Calculated properties

Calculations on monoclinic CdCo2ZrHf (C2) with HISS+SOC yield a volume of the conventional unit cell of 167.4 Å³, a number of formula units Z of 2 and a volume per atom of 16.74 Å³.
Calculations on RbHf2Br9 (P2/c) with r2SCAN+rVV10 yield a unit cell volume (Z = 2) of 775.9 Å³.
With r²SCAN, we obtain for tetragonal Ir4NiY2Si3 (P-4m2) a volume of the unit cell of 164.3 Å³ and a number of formula units Z of 1.
With r²SCAN, we obtain for orthorhombic Cd2SiO4 (Pbam) a volume of the conventional unit cell of 152.3 Å³ and a number of atoms in the cell of 14.
Calculations on CsCl-type CsBr with GGA-PBE yield a volume of the unit cell of 86.02 Å³, a number of formula units Z of 1 and a volume per atom of 43.01 Å³.
Calculations on NaCu5S3 (Cmcm) with r2SCANh yield a unit cell volume of 609.1 Å³ and a number of atoms in the cell of 36.
With revTPSS, we obtain for cubic Bi4Si3O12 (I-43d) a unit cell volume of 1097 Å³ and a number of formula units Z of 4.
Calculations on monoclinic MoP2 (C2/m) with r²SCAN yield a cell volume V (Z = 4) of 175.7 Å³ and a volume per atom of 14.64 Å³.
With r2SCAN-L, we obtain for tetragonal FeCoAs (P4/nmm) a volume of the unit cell (6 atoms) of 75.35 Å³.
With PET-OMat-S (machine-learned potential), we obtain for cubic TaFeRu2 (Fm-3m) a unit cell volume of 235.5 Å³ and a number of formula units Z of 4.
With HSE06, we obtain for orthorhombic Lu2BaO4 (Pnma) a conventional cell volume (28 atoms) of 416.9 Å³ and a volume per atom of 14.89 Å³.
With r2SCAN+rVV10, we obtain for monoclinic Ta3Te5 (P21/m) a cell volume of 839.7 Å³ and a number of formula units Z of 4.
Calculations on rhombohedral WVC2 (R3m) with GGA-PBE yield a unit cell volume (hexagonal axes, Z = 15) of 585.6 Å³ and a volume per atom of 9.760 Å³.
Calculations on cubic Li3Sb (Fm-3m) with PET-MAD-S 1.6 (machine-learned potential) yield a conventional cell volume (Z = 4) of 279.3 Å³.
Calculations on trigonal Cd19Te15Se4 (P3) with r2SCAN+rVV10 yield a unit cell volume of 2581 Å³, a number of formula units Z of 2 and a volume per atom of 33.96 Å³.
With LDA, we obtain for tetragonal GeFCl (P4/nmm) a cell volume V (Z = 2) of 93.03 Å³.